Calculated properties

- ScB2C [Cmmm]: a learned potential ΔE (lowest other structure found in a search minus this crystal, both relaxed by MLIP only) -67 meV atom⁻¹